Calculated properties

According to r²SCAN+rVV10, CsFe2S3 [Cmcm] has a shear modulus of 13.5 GPa, a Young's modulus of 33.5 GPa, a Poisson ratio of 0.24, a density of 3.80 g/cm³, a hydrostatic bulk modulus of 18.7 GPa and a universal anisotropy index of 2.2. According to r²SCAN+rVV10, orthorhombic Sr₂AuTe [Cmcm] has a shear modulus of 18.4 GPa, a Young's modulus of 47.2 GPa, a Poisson ratio of 0.28, a density of 6.22 g/cm³, a hydrostatic bulk modulus of 35.8 GPa and a universal anisotropy index of 0.96. According to r2SCAN, RbTh2(PO4)3 [C2/c] has a shear modulus of 48.5 GPa, a Young's modulus of 125 GPa, a Poisson ratio of 0.28, a density of 5.64 g/cm³, a hydrostatic bulk modulus of 94.4 GPa and a universal anisotropy index of 0.39. In the lab, RbTh2(PO4)3 (monoclinic, Cc) shows a density of 5.804 g/cm³ (X-ray diffraction). At the r²SCAN+U level, trigonal Sr₃CeFe₂O₉ [P3̄m1] shows a shear modulus of 71.2 GPa, a Young's modulus of 182 GPa, a Poisson ratio of 0.28, a density of 5.56 g/cm³, a hydrostatic bulk modulus of 136 GPa and a universal anisotropy index of 0.09. According to r2SCAN, cubic HfPtCuIn [F4̄3m] has a shear modulus of 39.9 GPa, a Young's modulus of 111 GPa, a Poisson ratio of 0.39, a density of 13.5 g/cm³, a hydrostatic bulk modulus of 163 GPa and a universal anisotropy index of 5.2. According to r2SCAN, CaMg3Pd4 [P4/mmm] has a shear modulus of 17.7 GPa, a Young's modulus of 49.9 GPa, a Poisson ratio of 0.40, a density of 6.54 g/cm³, a hydrostatic bulk modulus of 87.1 GPa and a universal anisotropy index of 25. At the r²SCAN+rVV10 level, monoclinic NiGeSb [P2₁/c] shows a shear modulus of 58 GPa and a Young's modulus of 148 GPa. At the r2SCAN level, Hf2MnCo [Fm-3m] shows a shear modulus of 86.5 GPa, a Young's modulus of 221 GPa, a Poisson ratio of 0.27, a density of 12.6 g/cm³, a hydrostatic bulk modulus of 163 GPa and a universal anisotropy index of 0.19. At the r2SCAN level, Na2VO3 [C2/c] shows a shear modulus of 64 GPa and a Young's modulus of 159 GPa. At the r²SCAN+U level, rhombohedral In₃CrF₆ [R3̄] shows a shear modulus of 8.9 GPa, a Young's modulus of 23.8 GPa, a Poisson ratio of 0.34, a density of 5.15 g/cm³, a hydrostatic bulk modulus of 25.0 GPa and a universal anisotropy index of 3.1. According to r2SCAN, tetragonal Ta₂Ru [I4/mmm] has a shear modulus of 84 GPa. At the r2SCAN level, tetragonal SmBi₂O₄Cl [P4/mmm] shows a shear modulus of 37.4 GPa, a Young's modulus of 96.2 GPa, a Poisson ratio of 0.29, a density of 8.07 g/cm³, a hydrostatic bulk modulus of 67.6 GPa and a universal anisotropy index of 2.3. At the r2SCAN level, ZrSiO4 [I41/amd] shows a shear modulus of 106 GPa and a Young's modulus of 276 GPa. When it is measured, the shear modulus is 109 GPa (zircon, single crystal, 298 K, isotropic average, nonmetamict) and the Young's modulus is 207 GPa (zircon, ceramic, sintered, 5-15% porosity). According to r²SCAN+rVV10, hexagonal AlSb [P6₃mc] has a shear modulus of 32 GPa and a Young's modulus of 81 GPa. Experimentally, AlSb (zincblende, F-43m) has a shear modulus of 31.1 GPa (isotropic polycrystal average) and a Young's modulus of 79.4 GPa (isotropic polycrystal average). According to r2SCAN, orthorhombic NiHf₈Te₆ [Pmmn] has a shear modulus of 40.0 GPa, a Young's modulus of 99.7 GPa, a Poisson ratio of 0.25, a density of 10 g/cm³, a hydrostatic bulk modulus of 65.2 GPa and a universal anisotropy index of 0.21. According to r2SCAN, Fe2Ge [Pnma] has a shear modulus of 47.8 GPa, a Young's modulus of 126 GPa, a Poisson ratio of 0.31, a density of 8.03 g/cm³, a hydrostatic bulk modulus of 105 GPa and a universal anisotropy index of 2.4. According to r2SCAN, LaYSc2In4 [R-3m] has a shear modulus of 22.0 GPa, a Young's modulus of 58.9 GPa, a Poisson ratio of 0.34, a density of 6.29 g/cm³, a hydrostatic bulk modulus of 62.0 GPa and a universal anisotropy index of 7.0. At the r2SCAN level, tetragonal Zr₄RuPd [P4/mmm] shows a shear modulus of 56.9 GPa, a Young's modulus of 150 GPa, a Poisson ratio of 0.32, a density of 8.11 g/cm³, a hydrostatic bulk modulus of 134 GPa and a universal anisotropy index of 0.26. At the r2SCAN level, hexagonal MgNi₃B₂ [P6₄22] shows a shear modulus of 97.1 GPa, a Young's modulus of 252 GPa, a Poisson ratio of 0.30, a density of 6.26 g/cm³, a hydrostatic bulk modulus of 208 GPa and a universal anisotropy index of 0.68. According to r2SCAN, Nb3Cu [P4/nmm] has a shear modulus of 40 GPa and a Young's modulus of 110 GPa. At the r2SCAN level, orthorhombic Cu₂MnGeSe₄ [Pmn2₁] shows a shear modulus of 24 GPa and a Young's modulus of 64 GPa. At the r2SCAN level, rhombohedral CsSc₂Zr₂N₅ [R3̄m] shows a shear modulus of 93 GPa and a Young's modulus of 234 GPa. At the r2SCAN level, hexagonal V₂CN [P6₃/mmc] shows a shear modulus of 206 GPa and a Young's modulus of 511 GPa. At the r2SCAN level, DyS2 [P4/nmm] shows a shear modulus of 49.0 GPa, a Young's modulus of 126 GPa, a Poisson ratio of 0.29, a density of 6.40 g/cm³, a hydrostatic bulk modulus of 99.9 GPa and a universal anisotropy index of 0.33. In experiments on DyS2 (tetragonal), the density is 6.48 g/cm³. At the r²SCAN+rVV10 level, orthorhombic ZnGa₂GeN₄ [Pmn2₁] shows a shear modulus of 108 GPa and a Young's modulus of 274 GPa. At the r2SCAN level, CuAu6Al2 [Fmmm] shows a shear modulus of 21.8 GPa, a Young's modulus of 62.4 GPa, a Poisson ratio of 0.43, a density of 14.9 g/cm³, a hydrostatic bulk modulus of 144 GPa and a universal anisotropy index of 4.1. According to r2SCAN, hexagonal Ca₃MoN₃ [P6₃/m] has a shear modulus of 27 GPa and a Young's modulus of 70 GPa. At the r2SCAN level, tetragonal Ti₃Pt₂Ga [P4/mmm] shows a shear modulus of 93.5 GPa, a Young's modulus of 237 GPa, a Poisson ratio of 0.27, a density of 10.8 g/cm³, a hydrostatic bulk modulus of 170 GPa and a universal anisotropy index of 0.61. According to r2SCAN, InGaSnO5 [Pnma] has a shear modulus of 55 GPa and a Young's modulus of 148 GPa. According to r2SCAN, orthorhombic RhZn₂ [Cmcm] has a shear modulus of 68.2 GPa, a Young's modulus of 179 GPa, a Poisson ratio of 0.32, a density of 9.63 g/cm³, a hydrostatic bulk modulus of 161 GPa and a universal anisotropy index of 0.49. At the r²SCAN+rVV10 level, rhombohedral LaAuTeS [R3̄m] shows a shear modulus of 11.7 GPa, a Young's modulus of 32.3 GPa, a Poisson ratio of 0.38, a density of 7.28 g/cm³, a hydrostatic bulk modulus of 38.4 GPa and a universal anisotropy index of 3.3. At the r2SCAN level, cubic LuPtSn [F4̄3m] shows a shear modulus of 40 GPa and a Young's modulus of 106 GPa.